When InAlSe2 (C2/c) is calculated with DFT-HSE06, the conventional cell volume is 447.1 Å³ and the number of atoms in the cell is 16.
We ran SevenNet-l3i5 (machine-learned potential) on monoclinic Na4H2O2BrCl (Pm) and found that its cell volume V is 168.6 Å³ and its number of formula units Z is 1.
We ran r²SCAN+rVV10 on vacancy-ordered double perovskite Cs2SnBr6 (Fm-3m) and found that its cell volume V (36 atoms) is 1252 Å³ and its volume per atom is 34.78 Å³.
When rhombohedral CoAlO3 (R32) is calculated with DFT-r2SCAN, the cell volume (hexagonal axes) is 254.4 Å³ and the number of formula units Z is 6.
When rhombohedral ZnIn2SnO6 (R3) is calculated with r²SCAN+rVV10, the conventional cell volume (hexagonal axes, Z = 3) is 357.9 Å³.
When tetragonal RuCu8 (I4/mmm) is calculated with r²SCAN+rVV10, the unit cell volume (Z = 2) is 209.2 Å³.
When rhombohedral BaCaTe2 (R-3m) is calculated with r²SCAN+rVV10, the unit cell volume (hexagonal axes) is 447.5 Å³ and the number of atoms in the cell is 12.
When orthorhombic NaLaZr2O6 (Amm2) is calculated with r²SCAN+D3(BJ)-ATM, the unit cell volume (20 atoms) is 279.3 Å³.
We ran DFT-HSE06 on monoclinic CaLaPd2As2 (C2/m) and found that its unit cell volume is 262.0 Å³ and its number of atoms in the cell is 12.
We ran DFT-r2SCAN on orthorhombic In3Ga3SbAs5 (Pmm2) and found that its unit cell volume is 318.6 Å³, its number of formula units Z is 1 and its volume per atom is 26.55 Å³.
When cubic yttria (Ia-3) is calculated with PET-MAD-S 1.6 (machine-learned potential), the unit-cell volume is 1197 Å³ and the number of atoms in the cell is 80.
We ran BEEF-vdW on orthorhombic ZnBiI (Cmcm) and found that its cell volume (Z = 4) is 485.9 Å³ and its volume per atom is 40.49 Å³.
When MgRh3In2 (P-3m1) is calculated with DFT-PBEsol, the volume of the unit cell is 94.02 Å³, the number of formula units Z is 1 and the volume per atom is 15.67 Å³.
When ε-titanium monoxide is calculated with DFT (LDA), the cell volume is 59.11 Å³ and the number of atoms in the cell is 6.
When tetragonal Zn2TiTe4 (I-42m) is calculated with DFT-r2SCAN, the unit cell volume (Z = 2) is 442.8 Å³ and the volume per atom is 31.63 Å³.
When cubic Nb2MoIr (Fm-3m) is calculated with MS2, the cell volume V (Z = 4) is 260.9 Å³ and the volume per atom is 16.31 Å³.
We ran DFT-PBEsol on tetragonal SnC2Si13 (P-42m) and found that its cell volume V (16 atoms) is 285.5 Å³.
We ran DFT-r2SCAN on delta′-niobium mononitride (P63/mmc) and found that its conventional cell volume (Z = 2) is 43.36 Å³.
When orthorhombic Ba3TaAs3O (Pnma) is calculated with r²SCAN+rVV10, the unit cell volume (32 atoms) is 1012 Å³.
We ran DFT-r2SCAN on cubic MgPtCuGa (F-43m) and found that its volume of the conventional unit cell (16 atoms) is 231.5 Å³.
We ran PET-OMAD-S (machine-learned potential) on cubic aluminium phosphide and found that its unit-cell volume (8 atoms) is 163.7 Å³.
We ran DFT-PBEsol on Ba2NiLi (R3m) and found that its unit cell volume (hexagonal axes, 12 atoms) is 409.8 Å³.
We ran HSE06+D3 on demicheleite-(I) (BiSI) (Pnma) and found that its unit cell volume (Z = 4) is 343.3 Å³.
When monoclinic Sc4Zr3S12 (P2/m) is calculated with DFT-r2SCAN, the volume of the conventional unit cell is 429.2 Å³, the number of atoms in the cell is 19 and the volume per atom is 22.59 Å³.
When NbCr2Se5S (Cm) is calculated with r²SCAN+rVV10, the cell volume (Z = 2) is 374.2 Å³.
When cubic W3Ir (Pm-3n) is calculated with SOGGA, the volume of the unit cell (8 atoms) is 122.3 Å³ and the volume per atom is 15.29 Å³.
We ran MACE-MPA-0 (machine-learned potential) on tetragonal WCr2PtN (P4/mmm) and found that its unit-cell volume is 61.40 Å³ and its number of formula units Z is 1.
We ran DFT-HSE06 on MnIr2Al4 (R-3m) and found that its unit cell volume (hexagonal axes) is 314.8 Å³, its number of atoms in the cell is 21 and its volume per atom is 14.99 Å³.
When tetragonal calcium tin oxide (I4/mcm) is calculated with SevenNet-l3i5+D3(BJ) (machine-learned potential), the cell volume (20 atoms) is 255.1 Å³ and the volume per atom is 12.75 Å³.
We ran DFT-PBE on cubic silver(I) selenide (F-43m) and found that its unit cell volume (Z = 20) is 6231 Å³.
We ran DFT-r2SCAN on hexagonal Hf6NiBi2 (P-62m) and found that its unit cell volume is 191.9 Å³ and its number of atoms in the cell is 9.
We ran DFT-r2SCAN on trirutile-type Al2TeO6 and found that its unit cell volume is 173.2 Å³ and its number of formula units Z is 2.